Calculated properties

## Th$_2$O$_3$Se in P4/nmm, gap: G0W0, wavelength: 589, thickness: 500
r2SCAN+rVV10 results
theoretical Kane energy at the minimum direct band gap: 0.00 eV

## CuNaS in Pnma
r2SCAN+rVV10 results
theoretical Kane energy at the minimum direct band gap: 1.11 eV

## KBaAs in F-43m, gap: HSE06, wavelength: 589, thickness: 500
r2SCAN+rVV10 results
theoretical Kane energy at the minimum direct band gap: 0.04 eV

## SnZrSe$_3$ in Pnma, gap: HSE06, wavelength: 589, thickness: 500
r2SCAN+rVV10 results
theoretical Kane energy at the minimum direct band gap: 0.04 eV

## CsMgP in P4/nmm, gap: HSE06, wavelength: 589, thickness: 500
r2SCAN+rVV10 results
theoretical Kane energy at the minimum direct band gap: 0.00 eV

## TeO3 in R-3c, gap: HSE06, wavelength: 589, thickness: 500
r²SCAN results
theoretical Kane energy at the minimum direct band gap: 0.00 eV

## LuTlF$_6$ in P$\bar{6}$, gap: HSE06, wavelength: 589, thickness: 500
r2SCAN+rVV10 results
theoretical Kane energy at the minimum direct band gap: 0.07 eV

## MgSn$_4$O$_8$B$_2$ in P$\bar{4}$
r²SCAN results
theoretical Kane energy at the minimum direct band gap: 0.32 eV

## HfK$_2$S$_3$ in C2/m, gap: HSE06, wavelength: 589, thickness: 500
r²SCAN results
theoretical Kane energy at the minimum direct band gap: 0.07 eV

## KSbBr4 in P2/c
r2SCAN+rVV10 results
theoretical Kane energy at the minimum direct band gap: 1.18 eV

## Rb$_2$Se in P$\bar{6}$2m, gap: HSE06, wavelength: 589, thickness: 500
r2SCAN+rVV10 results
theoretical Kane energy at the minimum direct band gap: 0.93 eV

## LuAcS3 in Pnma
r²SCAN results
theoretical Kane energy at the minimum direct band gap: 0.00 eV

## LaRbO$_2$ in R$\bar{3}$m
r²SCAN results
theoretical Kane energy at the minimum direct band gap: 0.48 eV

## AlKO$_2$ in P4$_1$2$_1$2, gap: HSE06, wavelength: 589, thickness: 500
r2SCAN+rVV10 results
theoretical Kane energy at the minimum direct band gap: 0.00 eV

## ZrCs$_4$Te$_3$Se in Pnma, gap: HSE06, wavelength: 589, thickness: 500
r2SCAN+rVV10 results
theoretical Kane energy at the minimum direct band gap: 0.38 eV

## delafossite-type TaCuN$_2$
r2SCAN+rVV10 results
theoretical Kane energy at the minimum direct band gap: 1.74 eV

## Rb$_2$H$_2$O in Cm, gap: HSE06, wavelength: 589, thickness: 500
r2SCAN+rVV10 results
theoretical Kane energy at the minimum direct band gap: 2.23 eV

## KCaBi in P4/nmm, gap: HSE06, wavelength: 589, thickness: 500
r2SCAN+rVV10 results
theoretical Kane energy at the minimum direct band gap: 5.28 eV

## WAlO$_4$ in C2/m
r2SCAN+D4 results
theoretical Kane energy at the minimum direct band gap: 0.00 eV

## LiBeP in P4/nmm
r2SCAN+rVV10 results
theoretical Kane energy at the minimum direct band gap: 0.02 eV

## LiAlF4 in Cccm, gap: HSE06, wavelength: 589, thickness: 500
r²SCAN results
theoretical Kane energy at the minimum direct band gap: 0.00 eV

## KICl$_2$ in R$\bar{3}$m
r²SCAN results
theoretical Kane energy at the minimum direct band gap: 0.00 eV

## Au$_2$Se in Pn$\bar{3}$m
r²SCAN results
theoretical Kane energy at the minimum direct band gap: 0.00 eV

## KSbS$_2$ in C2/c
r²SCAN results
theoretical Kane energy at the minimum direct band gap: 0.00 eV